Compound & Space group & Method & Result & experiment \\
\hline
GdGa$_{18}$B$_{5}$N$_{24}$ & P1, #1 & DFT (r2SCAN) & ρ 5.89 g/cm³; ΔE vs. competing phases 215 meV per atom; cohesive energy 4.83 eV atom⁻¹ & - \\
Zr$_{2}$VCo$_{3}$ & P6$_{3}$/mmc, #194 & DFT (r2SCAN) & ρ 8.00 g/cm³ & - \\
lanthanum tetraboride & P4/mbm, #127 & DFT (r2SCAN) & ρ 5.39 g/cm³; ΔE vs. competing phases -28 meV per atom; cohesive energy 6.36 eV atom⁻¹; electronic DOS g(E$_{F}$) 0.11 per eV per atom & density 5.44 g/cm³ (UB4 type, X-ray density) \\
NbCo$_{2}$As$_{3}$ & Pmn2$_{1}$, #31 & r²SCAN+rVV10 & ρ 8.25 g/cm³; ΔE vs. competing phases 20 meV per atom; cohesive energy 4.73 eV atom⁻¹; electronic DOS g(E$_{F}$) 0.33 per eV per atom & - \\